compound; space group; system; theory; result
beryllium carbide (Be2C); Fm-3m, no. 225; at 15 GPa; DFT-PBEsol; computed smallest direct gap 4.252 eV
indium gallium aluminum oxide (InGa2AlO6); Cm, no. 8; -; DFT-PBE; hole mass (harmonic mean over directions) 3.024 m_e